stannic sulfate (space group P21/c, #14) by DFT-r2SCAN => shear modulus G 29.5 GPa, Young modulus 74.5 GPa, Poisson's ratio 0.26, density 3.55 g/cc, incompressibility K 52.4 GPa, elastic anisotropy (universal index) 3.4